When Br$_6$Cs$_2$InMg (space group Fm$\bar{3}$m, no. 225) is calculated with r²SCAN+rVV10, the cell volume V (Z = 4) is 1330 Å³ and the volume per atom is 33.26 Å³.

When Bi2SnO6 (space group P-1) is calculated with DFT-r2SCAN, the volume of the unit cell is 244.6 Å³ and the number of formula units Z is 2.

We ran DFT-HSE06 on Pb6S2TeSe3 (space group C2) and found that its volume of the conventional unit cell is 703.3 Å³ and its number of atoms in the cell is 24.

We ran PET-OMat-S (machine-learned potential) on rocksalt InN (space group Fm$\bar{3}$m, no. 225) and found that its unit cell volume is 104.8 Å³ and its number of formula units Z is 4.

We ran DFT-PBEsol on Zn5Se3Te2 (space group Imm2) and found that its volume of the unit cell is 490.3 Å³ and its number of formula units Z is 2.

We ran DFT (LDA) on Fe3Ge (space group Fm-3m) and found that its unit cell volume is 173.5 Å³ and its number of formula units Z is 4.

When CoFe$_6$IrTi$_8$ (space group I4/mmm, no. 139) is calculated with PET-OMat-S (machine-learned potential), the cell volume is 424.8 Å³ and the number of formula units Z is 2.

We ran r²SCAN+U on Ba2LaFe3O8 (space group P4/mmm) and found that its unit-cell volume is 189.4 Å³ and its number of formula units Z is 1.

We ran RPBE on W2SiGe3 (space group Amm2) and found that its volume of the conventional unit cell is 185.2 Å³, its number of formula units Z is 2 and its volume per atom is 15.43 Å³.

When Cs$_2$Pt$_3$Se$_4$ (space group Fmmm, no. 69) is calculated with DFT-PBE, the volume of the conventional unit cell (Z = 4) is 1133 Å³ and the volume per atom is 31.48 Å³.

We ran DFT-PBEsol on C$_2$PSeSn$_4$ (space group Amm2, no. 38) and found that its cell volume V is 286.1 Å³ and its number of atoms in the cell is 16.

We ran DFT-PBEsol on RhPtCu2 (space group P4/mmm) and found that its volume of the conventional unit cell is 51.51 Å³, its number of formula units Z is 1 and its volume per atom is 12.88 Å³.

We ran DFT-PBEsol on Al$_4$As$_4$InP (space group Cm, no. 8) and found that its conventional cell volume (20 atoms) is 465.4 Å³ and its volume per atom is 23.27 Å³.

We ran DFT-r2SCAN on V2Si (space group I4/mcm) and found that its cell volume V is 157.5 Å³ and its number of atoms in the cell is 12.

We ran revPBE on Cs$_2$Ge$_3$Se$_8$Zn (space group P2$_1$2$_1$2$_1$, no. 19) (remark: it relaxed far from the starting structure) and found that its unit cell volume (Z = 4) is 2139 Å³ and its volume per atom is 38.19 Å³.

When GeIr$_4$MgZn$_2$ (space group P4/mmm, no. 123) is calculated with DFT-r2SCAN, the volume of the conventional unit cell (8 atoms) is 110.6 Å³.

When SbSc$_2$ (space group P4/nmm, no. 129) is calculated with BEEF-vdW, the unit cell volume (6 atoms) is 140.2 Å³.

When Ca6PdAu5 (space group Cmmm) is calculated with DFT-r2SCAN, the unit cell volume (24 atoms) is 554.2 Å³.

We ran PET-OMat-S (machine-learned potential) on AlMnRh$_2$ (space group P4/mmm, no. 123) and found that its unit-cell volume (Z = 1) is 54.65 Å³.

We ran r²SCAN+D3(BJ) on AsBi$_3$S$_6$ (space group R3m, no. 160) and found that its volume of the conventional unit cell (hexagonal axes, Z = 3) is 737.2 Å³.

When SnSb2As (space group Pmm2) is calculated with DFT-PBEsol, the unit cell volume (4 atoms) is 107.1 Å³.

We ran vdW-DF-C09 on CaI$_3$K (space group Cmcm, no. 63) and found that its unit-cell volume (20 atoms) is 764.0 Å³ and its volume per atom is 38.20 Å³.

We ran r²SCAN+rVV10 on As$_2$CuLi$_2$Ru (space group P4/nmm, no. 129) and found that its unit cell volume is 189.2 Å³ and its number of atoms in the cell is 12.

When C$_3$Mo$_2$Zr$_2$ (space group C2/m, no. 12) is calculated with DFT-r2SCAN, the volume of the conventional unit cell (Z = 2) is 184.1 Å³.